* VAu (No. 12): r2SCAN meta-GGA plasma frequency 4.32 eV, rms electron group velocity at EF 4.33 ×10⁵ m/s, ρλ 13.2 ×10⁻¹⁶ Ω m², ωp,min 3.36 eV, Drude plasma energy (maximum over directions) 4.88 eV, best-axis ρλ 11.0 ×10⁻¹⁶ Ω m²
* YCuIn (No. 194): r2SCAN meta-GGA plasma frequency 4.68 eV, rms electron group velocity at EF 6.07 ×10⁵ m/s, ρλ 14.3 ×10⁻¹⁶ Ω m², ωp,min 4.06 eV, Drude plasma energy (maximum over directions) 5.72 eV, best-axis ρλ 9.41 ×10⁻¹⁶ Ω m²
* TaW6Mo (P4/mmm): r2SCAN meta-GGA plasma frequency 6.07 eV, rms electron group velocity at EF 8.32 ×10⁵ m/s, ρλ 12.7 ×10⁻¹⁶ Ω m², ωp,min 6.06 eV, Drude plasma energy (maximum over directions) 6.09 eV, best-axis ρλ 12.2 ×10⁻¹⁶ Ω m²
* Er3Cu4Si4 (No. 71): r2SCAN meta-GGA plasma frequency 3.25 eV, rms electron group velocity at EF 5.77 ×10⁵ m/s, ρλ 29.2 ×10⁻¹⁶ Ω m², ωp,min 2.49 eV, Drude plasma energy (maximum over directions) 4.02 eV, best-axis ρλ 21.0 ×10⁻¹⁶ Ω m²
* La8RuRhIr2 (No. 10): r2SCAN meta-GGA plasma frequency 2.67 eV, rms electron group velocity at EF 3.49 ×10⁵ m/s, ρλ 25.3 ×10⁻¹⁶ Ω m², ωp,min 2.50 eV, Drude plasma energy (maximum over directions) 2.81 eV, best-axis ρλ 23.0 ×10⁻¹⁶ Ω m²
* Hf4CTe5 (C2/m): r2SCAN meta-GGA plasma frequency 2.59 eV, rms electron group velocity at EF 3.72 ×10⁵ m/s, ρλ 29.2 ×10⁻¹⁶ Ω m², ωp,min 1.42 eV, Drude plasma energy (maximum over directions) 3.67 eV, best-axis ρλ 15.5 ×10⁻¹⁶ Ω m²
* SrNi2Ga2 (I4/mmm): r2SCAN meta-GGA plasma frequency 5.27 eV, rms electron group velocity at EF 5.39 ×10⁵ m/s, ρλ 10.0 ×10⁻¹⁶ Ω m², ωp,min 4.65 eV, Drude plasma energy (maximum over directions) 5.55 eV, best-axis ρλ 8.54 ×10⁻¹⁶ Ω m²
* Mg2Ag2Au3 (No. 12): r2SCAN meta-GGA plasma frequency 6.81 eV, rms electron group velocity at EF 11.4 ×10⁵ m/s, ρλ 12.6 ×10⁻¹⁶ Ω m², ωp,min 6.11 eV, Drude plasma energy (maximum over directions) 7.63 eV, best-axis ρλ 10.3 ×10⁻¹⁶ Ω m²
* Ho6Mn23 (No. 225): r2SCAN meta-GGA plasma frequency 1.63 eV, rms electron group velocity at EF 2.06 ×10⁵ m/s, ρλ 42.1 ×10⁻¹⁶ Ω m², spin polarization of the current 85 %
* Ti4RhPd3 (No. 123): r2SCAN meta-GGA plasma frequency 4.10 eV, rms electron group velocity at EF 3.40 ×10⁵ m/s, ρλ 10.6 ×10⁻¹⁶ Ω m², ωp,min 3.32 eV, Drude plasma energy (maximum over directions) 4.44 eV, best-axis ρλ 8.98 ×10⁻¹⁶ Ω m²
* LaScAu2 (No. 123): r2SCAN meta-GGA plasma frequency 4.94 eV, rms electron group velocity at EF 5.80 ×10⁵ m/s, ρλ 12.3 ×10⁻¹⁶ Ω m², ωp,min 3.44 eV, Drude plasma energy (maximum over directions) 5.54 eV, best-axis ρλ 9.94 ×10⁻¹⁶ Ω m²
* Ca3CuIn3Ge2 (No. 189): r2SCAN meta-GGA plasma frequency 3.24 eV, rms electron group velocity at EF 6.87 ×10⁵ m/s, ρλ 33.6 ×10⁻¹⁶ Ω m², ωp,min 3.07 eV, Drude plasma energy (maximum over directions) 3.55 eV, best-axis ρλ 25.8 ×10⁻¹⁶ Ω m²
* CoNiPt2 (No. 47): r2SCAN meta-GGA plasma frequency 6.43 eV, rms electron group velocity at EF 4.87 ×10⁵ m/s, ρλ 7.31 ×10⁻¹⁶ Ω m², ωp,min 5.62 eV, Drude plasma energy (maximum over directions) 7.17 eV, best-axis ρλ 5.59 ×10⁻¹⁶ Ω m²
* NiRhCu6 (Amm2): r2SCAN meta-GGA plasma frequency 4.03 eV, rms electron group velocity at EF 3.86 ×10⁵ m/s, ρλ 12.9 ×10⁻¹⁶ Ω m², ωp,min 3.20 eV, Drude plasma energy (maximum over directions) 4.56 eV, best-axis ρλ 10.9 ×10⁻¹⁶ Ω m²
* MnCuGaAl (No. 47): r2SCAN meta-GGA plasma frequency 6.38 eV, rms electron group velocity at EF 7.85 ×10⁵ m/s, ρλ 10.6 ×10⁻¹⁶ Ω m², ωp,min 6.06 eV, Drude plasma energy (maximum over directions) 6.88 eV, best-axis ρλ 9.17 ×10⁻¹⁶ Ω m²
* La5Cu2Ge (No. 140): r2SCAN meta-GGA plasma frequency 2.26 eV, rms electron group velocity at EF 2.34 ×10⁵ m/s, ρλ 24.4 ×10⁻¹⁶ Ω m², ωp,min 2.18 eV, Drude plasma energy (maximum over directions) 2.30 eV, best-axis ρλ 24.0 ×10⁻¹⁶ Ω m²
* BaPd2In3 (Cmcm): r2SCAN meta-GGA plasma frequency 3.47 eV, rms electron group velocity at EF 4.61 ×10⁵ m/s, ρλ 20.5 ×10⁻¹⁶ Ω m², ωp,min 3.36 eV, Drude plasma energy (maximum over directions) 3.65 eV, best-axis ρλ 18.7 ×10⁻¹⁶ Ω m²
* Y3Ni2Ge4 (No. 12): r2SCAN meta-GGA plasma frequency 3.03 eV, rms electron group velocity at EF 4.27 ×10⁵ m/s, ρλ 24.3 ×10⁻¹⁶ Ω m², ωp,min 2.13 eV, Drude plasma energy (maximum over directions) 3.42 eV, best-axis ρλ 19.0 ×10⁻¹⁶ Ω m²
* Y6BiAs2Se3 (No. 12): r2SCAN+rVV10 plasma frequency 3.59 eV, rms electron group velocity at EF 6.10 ×10⁵ m/s, ρλ 24.5 ×10⁻¹⁶ Ω m², ωp,min 2.93 eV, Drude plasma energy (maximum over directions) 4.08 eV, best-axis ρλ 19.4 ×10⁻¹⁶ Ω m²
* NbMoSi (No. 62): r2SCAN meta-GGA plasma frequency 3.80 eV, rms electron group velocity at EF 3.52 ×10⁵ m/s, ρλ 13.0 ×10⁻¹⁶ Ω m², ωp,min 3.27 eV, Drude plasma energy (maximum over directions) 4.48 eV, best-axis ρλ 9.60 ×10⁻¹⁶ Ω m²
* La3Ni2Si4 (No. 12): r2SCAN meta-GGA plasma frequency 3.10 eV, rms electron group velocity at EF 3.84 ×10⁵ m/s, ρλ 20.6 ×10⁻¹⁶ Ω m², ωp,min 2.11 eV, Drude plasma energy (maximum over directions) 3.77 eV, best-axis ρλ 14.2 ×10⁻¹⁶ Ω m²
* Ba2AgAu3In4 (P-4m2): r2SCAN meta-GGA plasma frequency 4.25 eV, rms electron group velocity at EF 5.60 ×10⁵ m/s, ρλ 16.3 ×10⁻¹⁶ Ω m², ωp,min 3.56 eV, Drude plasma energy (maximum over directions) 4.56 eV, best-axis ρλ 13.3 ×10⁻¹⁶ Ω m²
* Ti3Pd4 (No. 148): r2SCAN meta-GGA plasma frequency 2.47 eV, rms electron group velocity at EF 2.18 ×10⁵ m/s, ρλ 18.8 ×10⁻¹⁶ Ω m², ωp,min 2.18 eV, Drude plasma energy (maximum over directions) 2.97 eV, best-axis ρλ 13.8 ×10⁻¹⁶ Ω m²
* NbNi4As2 (P42/mnm): r2SCAN meta-GGA plasma frequency 2.54 eV, rms electron group velocity at EF 2.03 ×10⁵ m/s, ρλ 17.1 ×10⁻¹⁶ Ω m², ωp,min 2.37 eV, Drude plasma energy (maximum over directions) 2.85 eV, best-axis ρλ 13.4 ×10⁻¹⁶ Ω m²
* Mg6Cu7 (No. 166): r2SCAN meta-GGA plasma frequency 6.19 eV, rms electron group velocity at EF 7.75 ×10⁵ m/s, ρλ 10.8 ×10⁻¹⁶ Ω m², ωp,min 5.58 eV, Drude plasma energy (maximum over directions) 6.47 eV, best-axis ρλ 9.88 ×10⁻¹⁶ Ω m²
* Zr6IrPt (No. 139): r2SCAN meta-GGA plasma frequency 4.04 eV, rms electron group velocity at EF 4.05 ×10⁵ m/s, ρλ 12.9 ×10⁻¹⁶ Ω m², ωp,min 3.69 eV, Drude plasma energy (maximum over directions) 4.21 eV, best-axis ρλ 12.0 ×10⁻¹⁶ Ω m²
* LaZnGa2Al (No. 119): r2SCAN meta-GGA plasma frequency 3.59 eV, rms electron group velocity at EF 5.77 ×10⁵ m/s, ρλ 23.8 ×10⁻¹⁶ Ω m², ωp,min 3.50 eV, Drude plasma energy (maximum over directions) 3.63 eV, best-axis ρλ 23.3 ×10⁻¹⁶ Ω m²
* BaSrZnGa (No. 160): r2SCAN+rVV10 plasma frequency 2.20 eV, rms electron group velocity at EF 3.55 ×10⁵ m/s, ρλ 40.9 ×10⁻¹⁶ Ω m², ωp,min 1.55 eV, Drude plasma energy (maximum over directions) 2.45 eV, best-axis ρλ 33.9 ×10⁻¹⁶ Ω m²
* La4BiTe3 (No. 166): r2SCAN+rVV10 plasma frequency 3.84 eV, rms electron group velocity at EF 5.86 ×10⁵ m/s, ρλ 20.7 ×10⁻¹⁶ Ω m², ωp,min 3.48 eV, Drude plasma energy (maximum over directions) 4.01 eV, best-axis ρλ 18.9 ×10⁻¹⁶ Ω m²
* Y4ZnSe3 (Pm-3m): r2SCAN meta-GGA plasma frequency 2.75 eV, rms electron group velocity at EF 3.64 ×10⁵ m/s, ρλ 27.1 ×10⁻¹⁶ Ω m²
* MnPt6In (Fm-3m): r2SCAN meta-GGA plasma frequency 4.76 eV, rms electron group velocity at EF 3.79 ×10⁵ m/s, ρλ 8.89 ×10⁻¹⁶ Ω m²
* MoTe2 (No. 12): r2SCAN+rVV10 plasma frequency 1.11 eV, rms electron group velocity at EF 2.31 ×10⁵ m/s, ρλ 103 ×10⁻¹⁶ Ω m², ωp,min 0.62 eV, Drude plasma energy (maximum over directions) 1.33 eV, best-axis ρλ 69.1 ×10⁻¹⁶ Ω m²